DFT results

triclinic AgCd7Sn8Sb8As8 (P1) | r2SCAN+rVV10 | volume of the unit cell (Z = 1) 985.3 Å³
CoTi2Cu2 (P-3m1) | EAM (force field) | volume of the unit cell (5 atoms) 71.92 Å³
tetragonal ordered CdS0.75Se0.25 (P-4m2) | r2SCAN+D3(BJ) | volume of the unit cell (8 atoms) 206.5 Å³
orthorhombic MnCoNi2 (Pmmm) | SevenNet-0 (machine-learned potential) (remark: not the ground state) | volume of the unit cell (Z = 1) 44.47 Å³
monoclinic tin sesquisulfide (P21/m) | rVV10 | volume of the unit cell (10 atoms) 249.1 Å³
Ge2AsTe4 (C2/m) | r2SCAN+rVV10 | volume of the unit cell 391.4 Å³ | number of formula units Z 2
KSr2PdH5 (I4/mcm) | DFT-r2SCAN | volume of the unit cell 577.8 Å³ | number of atoms in the cell 36 | volume per atom 16.05 Å³
WMo2N3 (C2/m) | DFT-r2SCAN | volume of the unit cell (72 atoms) 787.7 Å³ | volume per atom 10.94 Å³
orthorhombic Mo2CrNi3Si3 (Pnma) | DFT-r2SCAN | volume of the unit cell 449.6 Å³ | number of atoms in the cell 36 | volume per atom 12.49 Å³
ZrIn6 (Fm-3m) | DFT-r2SCAN | volume of the unit cell 706.3 Å³ | number of formula units Z 4
hexagonal Sc5Sn3 (P63/mcm) | revPBE+D3 | volume of the unit cell (Z = 2) 357.1 Å³
cubic perovskite lead zirconate | SCAN+rVV10 | volume of the unit cell (5 atoms) 71.39 Å³
LiTiRhPb (F-43m) | DFT-r2SCAN | volume of the unit cell (Z = 4) 257.2 Å³
tetragonal AgCd2AlO4 (I-42m) | DFT-r2SCAN | volume of the unit cell 229.1 Å³ | number of atoms in the cell 16 | volume per atom 14.32 Å³
tetragonal Be2GeSiAs4 (I-4) | OFR2 | volume of the unit cell 308.1 Å³ | number of formula units Z 2
hexagonal Zn2C (P63/mmc) | DFT-PBEsol | volume of the unit cell 82.08 Å³ | number of atoms in the cell 6